| Formula | Symmetry | Method | Result |
|---|---|---|---|
| HfBiTe | R-3m | r2SCAN+rVV10 | cell volume (hexagonal axes) 534.8 Å³; number of atoms in the cell 18; volume per atom 29.71 Å³ |
| Ti3CuN2 | P63/mmc | r2SCAN meta-GGA | unit cell volume (Z = 2) 137.3 Å³ |
| Pd6Ag5Al | Cmmm | r2SCAN meta-GGA | unit-cell volume 378.5 Å³; number of formula units Z 2 |
| GeBi2Te4 | R-3m | rev-vdW-DF2 | cell volume (hexagonal axes, Z = 3) 682.0 Å³ |